## amorphous Ta2O5–ZrO2–SiO2–BaO (44.9 mol% Ta2O5, 39.1 mol% ZrO2, 8.7 mol% SiO2, 7.2 mol% BaO)
r2SCAN+rVV10 results
remark: a learned potential made the glass
Cahill-Pohl lower limit to the thermal conductivity at 300 K: 0.78 W/m-K
high-temperature limit of the Cahill-Pohl minimum thermal conductivity: 0.85 W/m-K
longitudinal speed of sound: 4.23 km/s
transverse sound velocity vt: 2.28 km/s

## amorphous Ga2O3/In2O3-doped ZnO (15.6 mol% Ga2O3 and 4.2 mol% In2O3)
r2SCAN+rVV10 results
remark: a learned potential made the glass
Cahill-Pohl lower limit to the thermal conductivity at 300 K: 0.92 W/m-K
high-temperature limit of the Cahill-Pohl minimum thermal conductivity: 1.0 W/m-K
longitudinal speed of sound: 4.94 km/s
transverse sound velocity vt: 2.45 km/s

## amorphous Ge44Se34Si22
r2SCAN+rVV10 results
remark: a learned potential made the glass; its conductivities tend to be high
Cahill-Pohl lower limit to the thermal conductivity at 300 K: 0.52 W/m-K
high-temperature limit of the Cahill-Pohl minimum thermal conductivity: 0.54 W/m-K
longitudinal speed of sound: 3.83 km/s
transverse sound velocity vt: 2.20 km/s

## amorphous Si0.54Mg0.46O0.8N0.49
r2SCAN+rVV10 results
remark: a learned potential made the glass
Cahill-Pohl lower limit to the thermal conductivity at 300 K: 1.4 W/m-K
high-temperature limit of the Cahill-Pohl minimum thermal conductivity: 1.8 W/m-K
longitudinal speed of sound: 7.92 km/s
transverse sound velocity vt: 4.41 km/s

## amorphous Ta2O5–Al2O3–ZrO2–HfO2 (32.1 mol% Ta2O5, 17.2 mol% Al2O3, 26.9 mol% ZrO2, 23.9 mol% HfO2)
r2SCAN+rVV10 results
remark: a learned potential made the glass
Cahill-Pohl lower limit to the thermal conductivity at 300 K: 0.91 W/m-K
high-temperature limit of the Cahill-Pohl minimum thermal conductivity: 1.0 W/m-K
longitudinal speed of sound: 4.71 km/s
transverse sound velocity vt: 2.57 km/s